Computed values

Sr<sub>3</sub>P<sub>2</sub>O<sub>8</sub>(01-12) (R-3m)/LaAlO<sub>3</sub>(10-14) (R-3c), fit 3; r²SCAN+rVV10; work of separation W<sub>sep</sub> 1.52 J m-2; shortest interatomic distance across the interface 2.44 Å; interface dipole -0.732 eV
wurtz-stannite SnCdLi<sub>2</sub>S<sub>4</sub>; DFT (r2SCAN); band-gap shift per unit pressure 54.1 meV/GPa; computed ∂E<sub>g</sub>/∂(ln V) -2.11 eV; computed direct-gap volume deformation potential a<sub>V</sub> -2.11 eV; bulk modulus (K) 39.1 GPa
BaNi2Ga [P63/mmc]; DFT (r2SCAN); enthalpy of formation -0.31 eV atom⁻¹
LaB<sub>2</sub>C [Pbam]; DFT (r2SCAN); electronic density of states at the Fermi level N(E<sub>F</sub>) 0.20 per eV per atom
Ir<sub>2</sub>MgO<sub>6</sub> [P321]; DFT (r2SCAN); enthalpy of formation -1.26 eV atom⁻¹
3R-tantalum disulfide; rev-vdW-DF2; frequency of the lowest Γ-point optical mode (negative values denote imaginary frequencies) 226.8 cm-1
Al<sub>2</sub>In<sub>2</sub>IrCa [Pmma]; DFT (r2SCAN); ε<sub>1</sub> at 633 nm 14; imaginary part of the dielectric function at 633 nm 27
MnO<sub>2</sub> (manganese dioxide) [Pbcn]; r²SCAN+U shifted to the HSE06 gap; zero-frequency electronic refractive index 2.82; ion-clamped dielectric constant 7.98; real refractive index (589 nm) 3.14; optical birefringence (λ → ∞) 0.064; 589 nm birefringence 0.081; threshold energy for direct absorption of 1 per micrometer 2.66 eV; vs measured: MnO2 (pyrolusite, P42/mnm): refractive index 2.4 (at 589 nm)
BiLa<sub>2</sub>S [R-3m]; r²SCAN+SOC; near-Fermi-level density of states (DOS, window half-width ≈ 0.4 eV) 0.454 states/eV per atom
Al<sub>3</sub>MoSc<sub>2</sub> [R-3m]; hybrid DFT (HSE06) (remark: doubtful: it includes the strain energy of another functional's geometry); enthalpy of formation -0.48 eV atom⁻¹
Ga<sub>8</sub>Cu<sub>4</sub>Y [I4/mmm]; DFT (r2SCAN); optical reflectivity R at 450 nm 71 %; optical reflectivity R at 550 nm 72 %; optical reflectivity R at 633 nm 72 %; optical reflectivity R at 650 nm 72 %
NpOBr<sub>2</sub> [Cm]; r²SCAN+rVV10; number of electrons in occupied 4p states per Br atom 5.2; occupied Br 4p band centre relative to the VBM -2.27 eV